Calculated properties

r2SCAN meta-GGA predicts that the (11-20) surface of MgZn4Te5 [P3m1] has a surface ionization potential (IP) of 5.6 eV.
HSE06 hybrid DFT predicts that the (010) surface of BaZnCl4 [Pbcn] (ending in 2 Cl over Ba, from the bulk band edges) has a surface ionization potential (IP) of 8.3 eV.
HSE06 hybrid DFT gives the (10-14) surface of ilmenite-type MgSnO3 [R-3] (ending in half a plane of O over 2 O and MgSn, from the bulk band edges) a surface ionization potential (IP) of 8.7 eV.
HSE06 hybrid DFT predicts that Ca$_3$In$_2$As$_4$(100) [Pnnm] (top layer a half-occupied layer of Ca, then In, from the bulk band edges) has a surface ionization potential (IP) of 3.7 eV.
r2SCAN+rVV10 gives W$_3$MoS$_8$(0001) [P$\bar{6}$m2] (top layer S, then Mo, from the bulk band edges) a surface ionization potential (IP) of 5.3 eV.
r2SCAN+U predicts that MnHP$_2$O$_7$(100) [P2$_1$/c] (top layer Mn, then a half-occupied layer of O, a half-occupied layer of O and PO, from the bulk band edges) has a surface ionization potential (IP) of 7.8 eV.
r2SCAN+U predicts that the (10-2) facet of barium magnesium scandium fluoride (BaMgScF7) [P21/c] has a surface ionization potential (IP) of 8.9 eV.
r2SCAN meta-GGA predicts that the (11-24) surface of Na2Cd3SnO6 [P3112] has a surface ionization potential (IP) of 4.9 eV.
r2SCAN meta-GGA predicts that the (110) surface of Ho3GaS6 [Cmc21] (ending in S over Ho, S and S, from the bulk band edges) (remark: 4f levels left out) has a surface ionization potential (IP) of 6.1 eV.
r2SCAN+rVV10 predicts that Cs$_3$NbTe$_4$(010) [Pnma] has a surface ionization potential (IP) of 3.9 eV.
HSE06 hybrid DFT gives MgCdSSe(010) [Cm] (4.2-Å-thick slab) a surface ionization potential (IP) of 6.9 eV.
HSE06 hybrid DFT predicts that Ag$_2$PbBr$_4$(010) [C2/m] (11.2-Å-thick slab) has a surface ionization potential (IP) of 6.5 eV.